Calculated properties

[r2SCAN+rVV10] Sn3Ir2Te3 (space group No. 148): mass density = 9.04 g/cc, ΔE vs. competing phases = 40 meV per atom, cohesive energy of the solid = 4.55 eV/atom
[r2SCAN meta-GGA] SrMg3Sb2H2 (space group No. 164): mass density = 3.81 g/cc, ΔE vs. competing phases = 171 meV per atom
[r2SCAN meta-GGA] Li2CaTiO4 (space group No. 31): mass density = 2.92 g/cc, ΔE vs. competing phases = 31 meV per atom, cohesive energy of the solid = 5.59 eV/atom
[r2SCAN meta-GGA] KMn4As3 (space group No. 123): mass density = 4.56 g/cc, ΔE vs. competing phases = -43 meV per atom, cohesive energy of the solid = 3.36 eV/atom
[r2SCAN meta-GGA] ZrGeTe (space group No. 129): mass density = 6.76 g/cc, cohesive energy of the solid = 4.84 eV/atom, electronic density of states at the Fermi level N(E_F) = 0.22 per eV per atom [experimental value: density 7.51 g/cm³ (tetragonal, directly measured, not X-ray)]
[r2SCAN+U] FeVMoO7 (space group No. 148): mass density = 2.96 g/cc, ΔE vs. competing phases = 33 meV per atom
[r2SCAN meta-GGA] LiAlSi2O6 (space group No. 42): mass density = 1.89 g/cc, ΔE vs. competing phases = 58 meV per atom, cohesive energy of the solid = 6.13 eV/atom [experimental value: LiAlSi2O6 (spodumene, C2/c): density 3.18 g/cm³ (specific gravity)]
[r2SCAN meta-GGA] Li4Ni2GaGe2 (space group No. 156): mass density = 5.31 g/cc, ΔE vs. competing phases = 42 meV per atom, cohesive energy of the solid = 3.27 eV/atom, electronic density of states at the Fermi level N(E_F) = 0.31 per eV per atom